r2SCAN+rVV10 predicts that LiLaSn2 (Cmcm) has a density of 6.38 g/cm³, an energy above competing phases of -8 meV/atom, a cohesive energy of 3.94 eV/atom and a states at Fermi level of 0.26 per eV per atom. DFT-r2SCAN gives monoclinic Na2(N3)F (C2/m) a density of 2.28 g/cm³, an energy above competing phases of 13 meV/atom and a cohesive energy of 3.96 eV/atom. r2SCAN+rVV10 gives Re4Se3S5 (P1) a density of 8.13 g/cm³, an energy above competing phases of 5 meV/atom and a cohesive energy of 5.22 eV/atom. r2SCAN+rVV10 gives indium antimonide-I a density of 5.65 g/cm³, an energy above competing phases of -184 meV/atom and a cohesive energy of 2.91 eV/atom. Measurements on it find a density of 5.775 g/cm³ (cubic, 300 K) and a cohesive energy of 523 kJ/mol (298 K, enthalpy of atomization at 25 C). DFT-r2SCAN predicts that rhombohedral Re6Co6Si (R-3m) has a density of 15.87 g/cm³, an energy above competing phases of 45 meV/atom, a cohesive energy of 6.06 eV/atom and a states at Fermi level of 0.74 per eV per atom. DFT-PBEsol predicts that monoclinic lithium indium molybdate (LiInMo2O8) (C2/c) has a density of 5.35 g/cm³. In experiments on LiInMo2O8 (phase not stated), the density is 4.21 g/cm³ (single crystal). DFT-PBE gives orthorhombic cadmium stannate a density of 7.32 g/cm³, an energy above competing phases of -10 meV/atom and a cohesive energy of 3.75 eV/atom. r2SCAN+rVV10 gives He2NiO2 (R-3m) a density of 2.66 g/cm³ and a cohesive energy of 2.66 eV/atom. r2SCAN+rVV10 predicts that triclinic Cd(OH)Cl·4H2O (P1) has a density of 2.53 g/cm³ and a cohesive energy of 3.47 eV/atom. DFT-r2SCAN gives cubic sodium magnesium hydride (NaMgH3) (Fd-3m) a density of 1.38 g/cm³, an energy above competing phases of 93 meV/atom and a cohesive energy of 2.17 eV/atom. r2SCAN+rVV10 gives orthorhombic K4HfTe4 (Pnma) a density of 3.80 g/cm³, an energy above competing phases of -10 meV/atom and a cohesive energy of 3.46 eV/atom. DFT-r2SCAN gives rhombohedral LiLaMn2O6 (R32) a density of 5.68 g/cm³ and a cohesive energy of 5.37 eV/atom. DFT-r2SCAN gives rhombohedral BaZrN2 (R-3m) a density of 6.69 g/cm³, an energy above competing phases of 190 meV/atom and a cohesive energy of 5.67 eV/atom. r2SCAN+rVV10 predicts that rhombohedral ZnCrF8 (R-3) has a density of 3.82 g/cm³, an energy above competing phases of 167 meV/atom and a cohesive energy of 3.39 eV/atom. vdW-DF3-opt2 predicts that hexagonal LiMoN2H3 (P-6m2) has a density of 3.50 g/cm³ and an energy above competing phases of 50 meV/atom. DFT-r2SCAN gives orthorhombic LaPdIn4 (Cmcm) a density of 8.08 g/cm³, an energy above competing phases of -17 meV/atom, a cohesive energy of 3.57 eV/atom and a states at Fermi level of 0.32 per eV per atom.